DFT results

At the r2SCAN+rVV10 level, Y8AsTe4Se3 (R-3m) shows an interband contribution to ε_2 at 0.5 eV of 78, an interband contribution to ε_2 at 0.75 eV of 22, an interband contribution to ε_2 at 1 eV of 8.0, an interband contribution to ε_2 at 1.25 eV of 9.5, an interband contribution to ε_2 at 1.5 eV of 18 and an interband contribution to ε_2 at 2 eV of 6.0.

According to r2SCAN+rVV10, monoclinic IrCrTe4 (C2/m, No. 12) has a Cr-site V_zz of 0.89 ×10²¹ V/m², a quadrupole asymmetry parameter for chromium of 0.60, an absolute value of eQV_zz/h at the chromium nucleus of 3.22 MHz and a highest ν_NQR(Cr) of 1.70 MHz.

According to HSE, V_La in tetragonal NbLaNaKO5 (P4/nmm, No. 129) has a (2+/0) thermodynamic transition level above the valence band edge of 1.03 eV and a (2+/0) thermodynamic transition level below the conduction band edge of 4.04 eV.

According to r2SCAN, from the Fermi surface, Ca2HfTaO6 (P21/c) has a mean plasma energy ħω_p of 0.98 eV.

According to r2SCAN+D3(BJ), monoclinic HgTeSe2 (C2/m, No. 12) has a hole conductivity effective mass (directional harmonic mean) of 0.539 mₑ.

According to MACE-MPA-0 (machine-learned potential), orthorhombic PdNi5Si3 (Amm2, No. 38) has a Debye temperature from elastic constants of 409.0 K.

At the r²SCAN level, LuCoC2 (Amm2) shows a Lu-site V_zz of 2.57 ×10²¹ V/m², a quadrupole asymmetry parameter for lutetium of 0.19, an absolute value of eQV_zz/h at the lutetium nucleus of 217 MHz, a highest ν_NQR(Lu) of 46.2 MHz, a Co-site V_zz of 7.62 ×10²¹ V/m² and a quadrupole asymmetry parameter for cobalt of 0.19.

According to r²SCAN, a (104)-oriented surface of tetragonal Zn4Rb3As4Br (P4/mmm, No. 123) has a surface energy σ of 0.4 J m-2.

According to r²SCAN, a (20-21)-oriented surface of hexagonal Ir3Ni2La (P6/mmm, No. 191) (spin-paired calculation) has a work function of 4.0 eV.

At the HSE level, tetragonal BiSn3Ag4Ba2 (P-4m2, No. 115) shows a DOS within ~0.4 eV of E_F of 0.395 states/eV per atom.

According to r²SCAN, rhombohedral RuFeSrBaO6 (R-3m, No. 166) (2/2 SL) has a V/N of 13 Å³ per atom.

According to HSE, C2H3O3PPb (R-3) has a calculated electronic band gap of 5.1 eV.

At the r2SCAN+rVV10 shifted to the HSE06 gap level, monoclinic AlBaCl5 (C2/c, No. 15) shows a long-wavelength limit of the optical refractive index n_∞ of 1.58, an ion-clamped dielectric constant of 2.49, a refractive index at a wavelength of 589 nm of 1.60, a long-wavelength Δn of 0.040, a 589 nm birefringence of 0.044 and an Abbe coefficient of 47.

According to r2SCAN+rVV10, Na2LaInI6 (R3) has an average Bader volume of Na of 10.2 Å^3, an average Bader volume of La of 23.4 Å^3, an average Bader volume of In of 32.2 Å^3 and an average Bader volume of I of 55.3 Å^3.

According to r²SCAN, monoclinic AgAsO4 (C2/c, No. 15) has an ε_∞ (r2SCAN) of 4.97.

At the r2SCAN with HSE06 band edges level, S vacancy in TbHo3S6 (P21/m) (site 2e at 0.11 0.25 0.96, in the growth that favours it most) (remark: further charges may be stable) shows an E_form at the VBM (q = +2) of -1.93 eV, an E_form at the VBM (q = +1) of -0.18 eV and an E_form at the VBM (q = 0) of 1.68 eV.

According to r2SCAN+rVV10, tetragonal AlInMgTe4 (I-4, No. 82) (evaluated at temperature T = 300 K) has a cubic anharmonic force as a percentage of the harmonic force at classical thermal displacements of 20, a percentage contribution of four-phonon processes to the scattering of heat-carrying phonons of 9 and a wave-like tunneling share of κ_L in percent of 1.

According to HSE, a (11-20)-oriented surface of hexagonal IrCsS2 (P6_3/mmc, No. 194) (film thickness 7.5 Å) has a valence band maximum below the vacuum level of 3.5 eV.

According to r2SCAN+rVV10, rhombohedral MgY2P (R-3m, No. 166) has a shortest Y–P bond length of 2.74 Å and a shortest Y–Mg bond length of 3.43 Å.

According to r²SCAN, monoclinic Na3P3O6N3H3·H2O (C2, No. 5) has a second-order elastic constant C11 of 76.1 GPa, a second-order elastic constant C12 of 25.2 GPa, a second-order elastic constant C13 of 21.5 GPa, a second-order elastic constant C22 of 63.6 GPa, a second-order elastic constant C23 of 25.3 GPa and a second-order elastic constant C33 of 81.7 GPa.

According to r2SCAN+rVV10, monoclinic UCe2Na2Se6 (C2/m, No. 12) has a ΔH_f of -1.8 eV/atom.

At the DFT-LDA level, tetragonal Ni2ZrP2 (I4/mmm, No. 139) shows a DOS within ~0.2 eV of E_F of 0.387 states/eV per atom.

According to r2SCAN+rVV10, Sb16S3 (R-3m) has a mean net atomic charge of Sb from Bader analysis of 0.16 e and a mean net atomic charge of S from Bader analysis of -0.85 e.

According to r2SCAN+rVV10, tetragonal Bi4Rh (P4/nbm, No. 125) has an interband contribution to ε_2 at 3 eV of 23 and an interband contribution to ε_2 at 5 eV of 7.0.

At the r2SCAN+rVV10 level, orthorhombic SnY2Sb (Cmcm, No. 63) shows a N(E_F) of 0.35 per eV per atom.

At the r²SCAN level, orthorhombic Co3Y2 (Immm, No. 71) shows an incompressibility of 94 GPa.

At the r2SCAN with HSE06 band edges level, V_N in beta-Si3N4 (Wyckoff 2c, x = 1/3, y = 2/3, z = 0.25) (remark: further charges may be stable) shows a (2−/3−) thermodynamic transition level above the valence band edge of 5.51 eV and a (2−/3−) thermodynamic transition level below the conduction band edge of 0.25 eV.

According to GFN1-xTB (tight binding), triclinic HgPb3Te4 (P1, No. 1) (P1 ordered phase, 46% dissimilar pairs) (remark: doubtful) has an incompressibility of 86 GPa.

According to HSE, F_S in trigonal Hf2N2S (P-3m1, No. 164) has a (+/0) thermodynamic transition level above the valence band edge of 1.75 eV and a (+/0) thermodynamic transition level below the conduction band edge of 0.01 eV.

At the r2SCAN+U level, NiMoO4 (Cmcm) shows a 1D u_rms(Ni) at 298 K of 0.075 Å, a 1D u_rms(Mo) at 298 K of 0.070 Å and a 1D u_rms(O) at 298 K of 0.091 Å.

At the r2SCAN+rVV10 level, monoclinic Sn6TeSe5 (C2/m, No. 12) shows a second-order elastic constant C11 of 93.9 GPa, a second-order elastic constant C12 of 25.1 GPa, a second-order elastic constant C13 of 40.9 GPa, a second-order elastic constant C22 of 90.0 GPa, a second-order elastic constant C23 of 40.5 GPa and a second-order elastic constant C33 of 78.1 GPa.

According to r2SCAN+U, triclinic MnFe3V2P6O24 (P1, No. 1) has a hole mass along an axis tilted 3° from [1−1−1] of 9.5 mₑ and a hole mass along an axis tilted 8° from [11−1] of 35 mₑ.